| crystal | symmetry | theory | energy of formation [eV/atom] |
|---|---|---|---|
| TiTcPdAl | F-43m | RPA@r²SCAN | -0.7 |
| ordered LuCuSTe0.5Se0.5 | Cm | r2SCAN meta-GGA | -1.4 |